Simulation summary

We ran r2SCAN on Sr4Ta3VO12 [R-3] and found that its reflectance contrast between polarisations at 555 nm is 8 points.